{"compound": "TaNb4Pt", "space_group": "P21/m", "method": "r²SCAN", "N(EF) [per eV per atom]": 0.80}
{"compound": "Na2HgPdF8", "space_group": "P2/m", "method": "r2SCAN shifted to the HSE06 gap", "direct absorption edge (α = 1 μm⁻¹) [eV]": 4.08, "theoretical optical absorption onset relative to Eg [eV]": 0.34, "direct absorption edge (α = 10 μm⁻¹) [eV]": 5.80, "coefficient of direct absorption for 589 nm light [per μm]": 0.00, "ideal solar conversion efficiency of a 0.5 micron thick PV cell without phonon-assisted absorption [%]": 0.0}
{"compound": "RbYHgI6", "space_group": "P312", "method": "r2SCAN+rVV10", "ΔE_hull [meV atom⁻¹]": 60, "cohesive energy Ec [eV atom⁻¹]": 2.79, "density [g/cm3]": 4.66, "formation energy with SOC [eV atom⁻¹]": -1.149}
{"compound": "K2HgBr3Cl", "space_group": "Cm", "method": "HSE06", "theoretical Eg^dir [eV]": 3.554}
{"compound": "YbOsF6", "space_group": "Fm-3m", "method": "r²SCAN", "average atomic basin volume of ytterbium from Bader analysis [Å3]": 13.4, "average atomic basin volume of osmium from Bader analysis [Å3]": 13.3, "average atomic basin volume of fluorine from Bader analysis [Å3]": 16.3}
{"compound": "ordered Ba0.75Ca0.25Mg2", "space_group": "R3m", "method": "r²SCAN", "unscreened free-electron (Drude) plasma energy [eV]": 2.88, "minimum Drude plasma frequency over polarization directions [eV]": 2.63, "lowest volume plasmon energy Ep [eV]": 9.06, "−ε′/ε″ (633 nm)": 1.5, "absorptance averaged over the solar spectrum in the opaque limit [%]": 29, "luminous transmittance T_lum for a 10 nm thin film [%]": 46}
{"compound": "TiTaRhIr", "space_group": "I-4m2", "method": "r²SCAN", "ρ × λ (worst axis) [×10⁻¹⁶ Ω m²]": 9.57}
{"compound": "CTAS (Ca3Al3TaSi2O14)", "system": "electron transport", "method": "r2SCAN+SOC", "remark": "The electrons are so heavy that they may hop rather than move in bands, which the calculation assumes", "highest power factor normalised by the relaxation time at 300 K [×10¹⁰ W/(m K² s)]": 15, "highest power factor normalised by the relaxation time at 600 K [×10¹⁰ W/(m K² s)]": 14, "highest power factor normalised by the relaxation time at 900 K [×10¹⁰ W/(m K² s)]": 11}
{"compound": "CaMg3Bi3", "space_group": "R-3", "method": "r2SCAN+rVV10", "reflectance at a wavelength of 450 nm [%]": 40, "reflectance at a wavelength of 550 nm [%]": 29, "reflectance at a wavelength of 633 nm [%]": 20, "reflectance at a wavelength of 650 nm [%]": 20}
{"compound": "TaRh6Be5", "space_group": "Immm", "method": "r²SCAN", "atomic volume [Å³ per atom]": 11.6}
{"compound": "Sr2CaPt9", "space_group": "R-3m", "method": "r²SCAN", "average atomic basin volume of strontium from Bader analysis [Å3]": 16.4, "average atomic basin volume of calcium from Bader analysis [Å3]": 13.5, "average atomic basin volume of platinum from Bader analysis [Å3]": 20.2}
{"compound": "Ca4Au2AsP", "space_group": "P2/m", "method": "HSE06", "atomic volume [Å³ per atom]": 27.8}